Computed values

compound & space group & system & functional & HSE06 donor charge transition level below the conduction band minimum [eV] & min(E$_T$ − E$_V$, E$_C$ − E$_T$) for the deepest defect level in HSE06 [eV] \\
\hline
WO$_3$ & #62 & Mo dopant on a W site (MoW) & the study of a defect in HSE06 (with r2SCAN's lattice and size correction) & 2.24 & 0.87 \\